Calculated properties

Calculations on P63mc BeO(10-10) on P-3m1 BaMg2As2(0001) with r2SCAN+rVV10 yield a work of interfacial separation of 0.850 J m⁻², a shortest nearest-neighbor distance across the interface of 2.06 angstrom and an interface dipole Δ of -0.0169 eV.
With PBEsol, we obtain for La2ScSn2 intermetallic in Immm an enthalpy of formation of -0.72 eV per atom.
Calculations on the cesium indium selenide CsInSe2 in C2/c with r2SCAN+rVV10 yield an average volume per atom of 35.2 Å³/atom.
With r2SCAN, we obtain for NiAl6 in P-1 an average DOS within approximately ±0.4 eV of the Fermi level of 0.354 states/eV per atom.
Calculations on the lithium strontium iridium oxide LiSr3IrO6 in C2/c with r2SCAN yield a dE_g/dP of -6.5 meV/GPa, a calculated dE_g/d ln V of 0.69 eV, a calculated slope of the minimum direct gap vs. ln(V/V0) of 0.53 eV, a slope of ln(magnetic moment) vs. ln(volume) of 0.25 and a B of 105 GPa.
Calculations on LaMgInSn intermetallic in Pmmm with r2SCAN yield a reflectivity (450 nm) of 61 %, a reflectivity (550 nm) of 66 %, a reflectivity (633 nm) of 68 % and a reflectivity (650 nm) of 68 %.
Calculations on strontium monoaluminate in P6122 with r2SCAN yield a conduction-band density-of-states effective mass of 0.45 m₀, a conduction-band effective DOS at 300 K of 7.5e+18 cm⁻³, an energy separation between the two lowest conduction bands of 0.09 eV, a hole effective mass of 3.7 m₀, a hole density-of-states effective mass of 4.7 m₀ and a valence-band effective DOS at 300 K of 2.6e+20 cm⁻³.
With r2SCAN+rVV10 shifted to the HSE06 gap, we obtain for the ruthenium bismuth iodide RuBi4I2 in I4/m an ordinary refractive index at 589 nm of 3.59 and a refractive index along the c axis at 589 nm of 4.04.